Simulation summary

We ran r2SCAN, harmonic on RbSn3 (space group P63/mmc) and found that its phonon cutoff frequency from r2SCAN is 163 1/cm, its min. cell-doubling phonon freq. (r2SCAN, imaginary as negative) is 13 1/cm, its upper edge divided by lower edge of the lowest-frequency gap in the r2SCAN phonon spectrum (set to 1 without a gap) is 1.17, its 1D u<sub>rms</sub>(Sn) at 0 K (r2SCAN) is 0.0505 angstrom, its tin phonon band centre ω<sub>av</sub> (r2SCAN) is 77 1/cm and its mean force constant of Sn (r2SCAN) is 53 N/m.
We ran r2SCAN, harmonic on SrNiSi<sub>3</sub> (space group No. 107) and found that its phonon cutoff frequency from r2SCAN is 352 1/cm, its min. cell-doubling phonon freq. (r2SCAN, imaginary as negative) is 107 1/cm, its upper edge divided by lower edge of the lowest-frequency gap in the r2SCAN phonon spectrum (set to 1 without a gap) is 1.04 and its C<sub>V</sub> per unit volume at 298 K (r²SCAN, harmonic) is 2.196 MJ/(m³·K).
We ran r2SCAN, harmonic on BaZn<sub>2</sub>Sb<sub>2</sub> (space group No. 62) and found that its phonon cutoff frequency from r2SCAN is 196 1/cm, its r2SCAN ω<sub>min</sub> at q-points doubling the primitive cell (< 0 if imaginary) is 24.2 1/cm and its upper edge divided by lower edge of the lowest-frequency gap in the r2SCAN phonon spectrum (set to 1 without a gap) is 1.